{"formula": "Ag2BeSiO4", "sg": "Pca21", "xc": "r2SCAN shifted to the HSE06 gap", "long-wavelength refractive index": 1.94, "optical dielectric constant": 3.76, "real part of the complex refractive index at 589 nm": 1.99, "long-wavelength refractive-index anisotropy": 0.013, "refractive-index anisotropy at 589 nm": 0.021, "direct absorption edge (α = 1 μm⁻¹) [eV]": 3.15}
{"formula": "YCoGe2", "sg": "Cmcm", "case": "(131) surface, ending in Co over Ge", "xc": "r²SCAN", "γ_surf [J/m²]": 1.22}
{"formula": "V3Pt5", "sg": "P4/mmm", "xc": "r²SCAN", "formation energy from the elements [eV atom⁻¹]": -0.59}
{"formula": "CmTeI", "sg": "Pmmn", "xc": "HSE06", "calculated minimum direct energy gap [eV]": 2.28, "calculated band-gap energy (incl. SOC) [eV]": 2.00}
{"formula": "IrCu3Zn", "sg": "P21/m", "xc": "r²SCAN", "mean Bader atomic volume of iridium [Å³]": 18.0, "mean Bader atomic volume of copper [Å³]": 11.1, "mean Bader atomic volume of zinc [Å³]": 11.4}
{"formula": "B-Ta2O5", "sg": "C2/c", "case": "Pd_i defect", "xc": "HSE06", "remark": "further charges may be stable", "free-to-bound emission linewidth at room temperature (hole capture in charge state +1) [eV]": 0.74}
{"formula": "NbMoAl10", "sg": "P312", "xc": "revTPSS", "average volume per atom [Å³ per atom]": 15.6}
{"formula": "NbFe2Pt", "sg": "P4/mmm", "xc": "r²SCAN", "niobium 4d density of states at the Fermi energy per eV per niobium atom": 0.30, "iron 3d density of states at the Fermi energy per eV per iron atom": 0.66, "platinum 5d density of states at the Fermi energy per eV per platinum atom": 0.16}
{"formula": "Ag2GeSiTe4", "sg": "Fmm2", "xc": "r2SCAN+rVV10", "K/μ": 2.80, "longitudinal wave velocity [km s⁻¹]": 3.22, "transverse wave speed c_T [km s⁻¹]": 1.58, "Debye-averaged speed of sound [km s⁻¹]": 1.78, "Debye characteristic temperature [K]": 171, "minimum phonon thermal conductivity [W/m·K]": 0.37}
{"formula": "Zr3PtC", "sg": "Cmcm", "xc": "r²SCAN", "modulus of elasticity in shear [GPa]": 80.2, "Young's modulus [GPa]": 207, "lateral contraction ratio ν": 0.29, "volumetric mass density [g/cm³]": 9.02, "bulk modulus B [GPa]": 164, "universal anisotropy": 0.14}
{"formula": "L12 ZrPt3", "sg": "Pm-3m", "case": "conduction electrons", "xc": "HSE06 with spin–orbit coupling", "600 K Seebeck coefficient when doped to 1e+18 carriers per cubic centimeter [uV/K]": -6, "600 K Seebeck coefficient when doped to 1e+19 carriers per cubic centimeter [uV/K]": -6, "600 K Seebeck coefficient when doped to 1e+20 carriers per cubic centimeter [uV/K]": -9, "600 K Seebeck coefficient when doped to 1e+21 carriers per cubic centimeter [uV/K]": -24}
{"formula": "RbMnCr2O8", "sg": "P-1", "xc": "r2SCAN+U", "Mn quadrupolar coupling constant C_Q (absolute value) [MHz]": 22.6, "position of the highest-frequency peak in the manganese NQR spectrum [MHz]": 6.76, "principal EFG component V_zz at the Cr site [×10²¹ V/m²]": -1.18, "Cr quadrupolar asymmetry parameter η_Q": 0.58, "Cr quadrupolar coupling constant C_Q (absolute value) [MHz]": 4.28, "position of the highest-frequency peak in the chromium NQR spectrum [MHz]": 2.26}
{"formula": "Ag6TeO6", "sg": "R-3", "xc": "r²SCAN", "rms atomic displacement of silver per Cartesian direction at 298 K [Å]": 0.165, "rms atomic displacement of tellurium per Cartesian direction at 298 K [Å]": 0.113, "rms atomic displacement of oxygen per Cartesian direction at 298 K [Å]": 0.135}
{"formula": "Tb2O2S", "sg": "P-3m1", "case": "conduction electrons", "xc": "HSE06", "300 K Seebeck coefficient when doped to 1e+18 carriers per cubic centimeter [uV/K]": -492, "300 K Seebeck coefficient when doped to 1e+19 carriers per cubic centimeter [uV/K]": -297, "300 K Seebeck coefficient when doped to 1e+20 carriers per cubic centimeter [uV/K]": -123, "300 K Seebeck coefficient when doped to 1e+21 carriers per cubic centimeter [uV/K]": -38}
{"formula": "chalcopyrite-type CuPN2", "case": "ε_[001] = -1.6%, uniaxial", "xc": "r²SCAN", "onset energy of strong light absorption (abs. coeff. 10/μm) [eV]": 3.522, "reflectance at 589 nm [%]": 18.98, "real part of the complex refractive index at 589 nm": 2.544, "k at 589 nm": 0.000, "real part of the complex refractive index at 193 nm": 2.182, "k at 193 nm": 0.988}
{"formula": "CoSi", "sg": "Pnma", "xc": "r²SCAN", "average volume per atom [Å³ per atom]": 11.5}
{"formula": "Ba2BiScO6", "sg": "Fm-3m", "xc": "r²SCAN", "rms atomic displacement of barium per Cartesian direction at 298 K [Å]": 0.082, "rms atomic displacement of bismuth per Cartesian direction at 298 K [Å]": 0.051, "rms atomic displacement of scandium per Cartesian direction at 298 K [Å]": 0.062, "rms atomic displacement of oxygen per Cartesian direction at 298 K [Å]": 0.102}
{"formula": "Ba3Hf2ZrO9", "sg": "P-3m1", "case": "temperature: 600 K", "xc": "r²SCAN", "κ_lat (a axis) [W/m·K]": 3.0, "LTC along the b-axis [W/m·K]": 3.0, "κ_L along c [W/m·K]": 2.9}
{"formula": "Mg2MoO4", "sg": "Fd-3m", "case": "double counting: following, bands: pbesol, kelvin: 600", "xc": "PBEsol+DMFT at 600 K, paramagnetic", "DMFT band gap in the paramagnetic phase [eV]": 1.6, "largest long-time local moment (z component, paramagnetic DMFT) [Bohr magnetons]": 1.78, "largest instantaneous local magnetic moment along one axis from DMFT [Bohr magnetons]": 2.13}
{"formula": "Ta2Co3Ni3", "sg": "Pmmm", "xc": "r²SCAN", "average volume per atom [Å³ per atom]": 11.8}
{"formula": "Na3NiH5", "sg": "Cmcm", "xc": "r²SCAN", "stiffness matrix element C11 [GPa]": 53.7, "stiffness matrix element C12 [GPa]": 19.4, "stiffness matrix element C13 [GPa]": 15.6, "stiffness matrix element C22 [GPa]": 61.9, "stiffness matrix element C23 [GPa]": 20.2, "stiffness matrix element C33 [GPa]": 77.0}
{"formula": "Si-B-O-N glass (cation ratio Si:B = 67:33, N/(N+O) = 0.14)", "xc": "r2SCAN+rVV10", "remark": "a learned potential made the glass", "high-frequency relative permittivity (ε_∞)": 2.34, "ε_s": 4.16}
{"formula": "K2Fe2Br7", "sg": "P-1", "xc": "r2SCAN+U+rVV10", "formation energy from the elements [eV atom⁻¹]": -1.18}
{"formula": "(010) Ba2VS4 surface", "sg": "P21/m", "case": "terminated by half a layer of S, with Ba2VS2 and 2 S beneath, from the bulk band edges", "xc": "r2SCAN+rVV10", "conduction band minimum below the vacuum level [eV]": 4.11}